According to DFT-r2SCAN, CoNi2ZnN in P4/mmm, #123 has a CIELAB lightness of 70, an a* value of 1, a yellowness (b*) of 6 and a chroma C* of 6. According to DFT-r2SCAN, Ca5N2S2 in C2/m, #12 (at 600 K) has a median mean free path of heat-carrying phonons of 12 nm, a median heat-carrier speed of 3.8 km/s and a median lifetime of heat-carrying phonons of 2.9 ps. At the DFT (LDA) level, Co2Si in Fm-3m, #225 (+2% biaxial strain in the (001) plane) shows a frequency of the lowest Γ-point optical mode (negative values denote imaginary frequencies) of 237.7 cm-1. At the DFT-r2SCAN level, Nb4C3N in Cmmm, #65 shows a density of electronic states g(E) within roughly 0.2 eV on either side of the Fermi level of 0.274 states/eV per atom.